crystal  symmetry  case  experiment  method  remark  result
monoclinic Sc6SiSe5  C2/m  -  -  r²SCAN  -  bulk modulus B_0 83 GPa
rhombohedral RbSmS2  R-3m  -  -  r2SCAN+rVV10  -  m_e* (∥ ab) 0.50 m0; m_e*[001] 0.70 m0
tetragonal FeCu8  I4/mmm  -  -  r²SCAN  -  magnetization M 0.00 μB/atom
cubic zinc aluminum telluride  Fd-3m  -  -  r2SCAN+rVV10  -  C11 77.7 GPa; C12 47.4 GPa; C44 41.8 GPa
tetragonal AgCd2AlTe4  I-42m  Ca-on-Al substitution (Ca_Al)  -  r2SCAN+rVV10, against HSE06's band edges  -  position of the defect's donor level below E_CBM 1.48 eV; acceptor level above the VBM 0.34 eV; depth of the defect's deepest level from the nearer band edge 0.34 eV
trigonal Ga2PN  P3m1  -  -  r²SCAN  -  mass density 4.907 g/cm3; ⟨d_NN⟩ 2.067 angstrom; lattice parameter a 3.514 angstrom; c lattice constant 5.835 angstrom; N-site bond length averaged over the 4 nearest neighbours 2.066 angstrom
inverse spinel nickel aluminate  Imma  -  NiAl2O4 (Fd-3m): density 4.45 g/cm³ (293 K)  r2SCAN+U  -  mass density 4.51 g/cm3; E_compound − E_competing phases 20 meV atom⁻¹
Mo2GaC MAX phase  P63/mmc  +1% uniaxial strain along [1-100]  unstrained Mo2GaC (MAX phase, P63/mmc): band gap 0 eV (a metal, no gap)  AM05  -  theoretical electronic band gap 0.00 eV
Cd2Si2AsP3  C2  C on As's site  -  r2SCAN with HSE06 band edges  -  transition level ε(−/0) measured from the VBM 0.03 eV; transition level ε(−/0) measured down from the CBM 1.88 eV
hexagonal KZn(CO3)F  P-6c2  hole transport  -  r2SCAN + SOC  -  maximum power factor divided by relaxation time at 300 K 15 ×10¹⁰ W/(m K² s); maximum power factor divided by relaxation time at 600 K 27 ×10¹⁰ W/(m K² s); maximum power factor divided by relaxation time at 900 K 30 ×10¹⁰ W/(m K² s)
Y2NiRh3Ga4  P-4m2  -  -  r²SCAN  -  400–700 nm absorption cross section per volume of a sphere in water in the small-particle limit 20 μm²/μm³; 700–1350 nm absorption cross section per volume of a sphere in water in the small-particle limit 5.2 μm²/μm³
trigonal SbP2O6F2  P-3  -  -  r2SCAN+rVV10  -  electron affinity of the monolayer 5.55 eV; net moment μ_net of the free-standing layer 1 μB per formula unit; monolayer thickness excluding van der Waals radii 6.39 angstrom; relaxation strain of the exfoliated layer -0.3 %; d_interlayer (bulk) 6.80 angstrom; closest atomic contact between neighboring layers 2.95 angstrom
cubic Ba2NiSbO6  Fm-3m  Sn-on-Sb substitution (Sn_Sb), 1 of 4 replaced  -  BLYP  doubtful: it includes the strain energy of another functional's geometry  substitutional energy 0.03 eV
tetragonal Sc4TiCu5  P4/mmm  -  -  r²SCAN  -  n(Sc 3d) per atom summed over filled states 2.0; barycentre of the filled part of the Sc 3d band referenced to the Fermi energy -1.91 eV; n(Ti 3d) per atom summed over filled states 3.0; barycentre of the filled part of the Ti 3d band referenced to the Fermi energy -1.56 eV; n(Cu 3d) per atom summed over filled states 9.7; barycentre of the filled part of the Cu 3d band referenced to the Fermi energy -3.38 eV
Sr6Ca2As2Te5  R-3m  -  -  HSE  -  theoretical electronic band gap 2.33 eV
orthorhombic Cu3TaTe2Se2  Cmm2  -  -  r2SCAN+rVV10  -  conduction-band effective mass along a 0.69 m0; electron effective mass along the b axis 1.0 m0; m_e*[001] 1.8 m0
monoclinic K2LaUS4  P2/m  -  -  r2SCAN+rVV10  -  energy above the convex hull 5 meV atom⁻¹; atomization energy per atom 5.03 eV per atom; mass density 4.34 g/cm3; ΔH_f (incl. SOC) -1.971 eV per atom
trigonal LaYZn2In2  P-3m1  -  -  r²SCAN  -  CIELAB lightness L* 75; CIE 1976 a* coordinate 1; CIELAB b* 7; chroma in the CIE L*a*b* colour space 7
tetragonal Mn2Ga3  P4/m  (100) face, 9.0 Å thin film  -  HISS  -  work function 4.36 eV
zincblende gallium phosphide  F-43m  O-O pair (O_P–O_P)  -  r²SCAN  the host may rearrange around O_P–O_P(0)  metastable transition level ε(0/+) measured from the VBM 0.10 eV; metastable transition level ε(−/0) measured from the VBM 1.83 eV
orthorhombic CsCeSiSe4  P2_12_12_1  -  -  HSE  -  theoretical E_g (direct) 3.17 eV
Be4P2S  I-4m2  -  -  r2SCAN+rVV10  -  enthalpy of formation -0.58 eV per atom
cubic V3TaN  Pm-3m  -  -  SevenNet-0 (machine-learned potential)  -  atomic volume 12.3 Å^3/atom
rhombohedral Rb2PbP2S6  R-3m  -  -  r2SCAN+rVV10 shifted to the HSE06 gap  -  theoretical offset of the absorption onset above the band gap 0.08 eV; optical absorption edge at 10 μm⁻¹ (direct transitions only) 2.43 eV; coefficient of direct absorption for 589 nm light 4.6 per μm; η_max of an ideal 0.5 μm thick solar cell (direct transitions only) 28.9 %